Calculated properties

crystal & symmetry & system & theory & result \\
\hline
Ni2CoPdTe6 & R3 & - & DFT (r2SCAN) & E_form -0.17 eV per atom \\
CaIn2Si2O8 & P2_1/c & - & DFT (r2SCAN) & average QTAIM charge of Ca 1.67 e; average QTAIM charge of In 1.99 e; average QTAIM charge of Si 3.31 e; average QTAIM charge of O -1.53 e \\
LuTaO4 & I41/a & Mg on Lu's site & DD-RSH-CAM & transition level ε(+1/-1) measured from the VBM 1.91 eV; transition level ε(+1/-1) measured down from the CBM 5.33 eV \\
Cs6MgBr8 & Fm-3m & - & r2SCAN+rVV10 shifted to the HSE06 gap & threshold energy for direct absorption of 10 per micrometer 6.30 eV; direct optical absorption coefficient α at λ = 589 nm 0.00 per μm; theoretical maximum power conversion efficiency of a 0.5 μm thick solar cell from direct absorption 0.0 % \\